Formula, Symmetry, Functional, ΔEf [eV per atom]
C5H3ClCuN2O2, "Pc, monoclinic", r2SCAN+rVV10, -0.33